DFT results

crystal  symmetry  functional  result
Li7O2F3  P3m1  r2SCAN meta-GGA  cell volume 107.0 Å³; number of atoms in the cell 12
NaCl-type ScBi  -  PET-MAD-S 1.6 (machine-learned potential)  unit cell volume 218.3 Å³; number of formula units Z 4
V6O13  C2/m  r2SCAN+U  cell volume 434.7 Å³; number of formula units Z 2
NiTi11O24  P2  r2SCAN+U  conventional cell volume 364.0 Å³; number of atoms in the cell 36
Co3Ga2Ge2  Immm  r2SCAN+rVV10  conventional cell volume (Z = 2) 180.0 Å³
Sr2Ni3Sn5  Ibam  r2SCAN meta-GGA  cell volume (Z = 4) 888.4 Å³; volume per atom 22.21 Å³
GaO  Immm  revTPSS  conventional cell volume 108.6 Å³; number of formula units Z 4; volume per atom 13.58 Å³
Zr3Te2Se  R32  DFT (PBEsol)  conventional cell volume (hexagonal axes, 18 atoms) 397.6 Å³
Ba2BiBr  C2/m  r2SCAN meta-GGA  unit cell volume (8 atoms) 349.4 Å³; volume per atom 43.68 Å³
Pd7Ag  Fm-3m  DFT (PBEsol)  conventional cell volume (Z = 4) 472.7 Å³
YSiHBrF3  P2/m  r2SCAN meta-GGA  volume of the conventional unit cell (Z = 4) 566.2 Å³
TlInSe2  I-42d  r2SCAN+rVV10  unit cell volume 487.8 Å³; number of formula units Z 4
AgGaTe2  Ima2  r2SCAN meta-GGA  unit cell volume 992.4 Å³; number of atoms in the cell 32
TiRhAs  F-43m  SOGGA11  volume of the unit cell 204.7 Å³; number of atoms in the cell 12
Sc6C  P-31m  DFT-LDA  unit cell volume 143.5 Å³; number of atoms in the cell 7
Ca2Mg5Ag3  Cmc2_1  r2SCAN meta-GGA  unit cell volume (40 atoms) 937.2 Å³
CuAgCdSnS4  I-4  DFT-LDA  unit-cell volume (Z = 2) 346.1 Å³; volume per atom 21.63 Å³
RuCoAl2  P4/mmm  DFT-LDA  unit cell volume (Z = 1) 48.05 Å³
CaAgSb  F-43m  vdW-DF-cx  volume of the conventional unit cell (Z = 4) 305.7 Å³
GaSb  -  CHGNet 0.3.0 (machine-learned potential)  unit cell volume 240.0 Å³; number of formula units Z 4
LiMgCuBe3  P6_3mc  r2SCAN meta-GGA  unit cell volume (Z = 2) 138.8 Å³; volume per atom 11.57 Å³
K2PdCl4  P4/mmm  r2SCAN+rVV10  unit cell volume 196.5 Å³; number of formula units Z 1
PbGeTe2  R-3m  r2SCAN+rVV10  volume of the unit cell (hexagonal axes, Z = 3) 362.5 Å³
Ba3Y  Fm-3m  DFT (PBEsol)  cell volume 759.4 Å³; number of formula units Z 4
Li2PbNb2O7  I4/mmm  MACE-MPA-0 (machine-learned potential)  conventional cell volume (Z = 2) 299.0 Å³
CsKZn2As2  P-3m1  HSE06 hybrid DFT  unit cell volume (6 atoms) 174.1 Å³
V5OsSi2  P-4m2  r2SCAN meta-GGA  unit cell volume (8 atoms) 101.9 Å³
Ta2AlC  Cm  HSE06 hybrid DFT  cell volume V (Z = 2) 113.8 Å³
Ag4SCl2  P2_1/m  r2SCAN+rVV10  unit cell volume (Z = 2) 305.8 Å³; volume per atom 21.84 Å³
NbAgCu4  F-43m  r2SCAN meta-GGA  cell volume (24 atoms) 319.1 Å³
LiRuF6  R-3  MACE-MPA-0 (machine-learned potential)  cell volume V (hexagonal axes, Z = 3) 345.5 Å³; volume per atom 14.40 Å³
BAlIn2N3P  Amm2  PET-OMat-S (machine-learned potential)  unit cell volume 217.6 Å³; number of atoms in the cell 16; volume per atom 13.60 Å³